DFT results

We ran N12 on CoPt5 (space group Cmmm) and found that its net moment per formula unit is 3.46 μB.
We ran rMS-RPBEl on CoIrPt2Cu2 (space group C2/m) (remark: another spin order may be lower) and found that its net moment per formula unit is 2.70 μB.
We ran DFT-r2SCAN on TmPdGe2 (space group Immm) (remark: 4f moments left out) and found that its net moment per formula unit is 0.00 μB.
When Li2MoAl (space group P4/nmm) is calculated with DFT-r2SCAN, the net moment per formula unit is 0.00 μB.
When LaSnTe (space group P4/nmm) is calculated with r²SCAN+rVV10, the net moment per formula unit is 0.00 μB.
We ran DFT-PBEsol on Y2PdAl (space group Fm-3m) and found that its net moment per formula unit is 0.00 μB.
When RuCoSi2 (space group P21) is calculated with DFT-r2SCAN (remark: other calculations of this phase find no net moment), the net moment per formula unit is 1.00 μB.
When TiFeS2 (space group P-3m1) is calculated with AM05, the net moment per formula unit is 2.19 μB.
When Na2NiSc2O5 (space group R3m) is calculated with DFT-r2SCAN (remark: the magnetic order is undecided), the net moment per formula unit is 2.0 μB.
When PdGe2 (space group Cmce) is calculated with DFT-PBEsol, the net moment per formula unit is 0.00 μB.
We ran r²SCAN+rVV10 on Rb4Zr3Se14 (space group C2/c) and found that its net moment per formula unit is 0.00 μB.
We ran DFT-r2SCAN on Th16Au17In15 (space group I-43m) and found that its net moment per formula unit is 0.00 μB.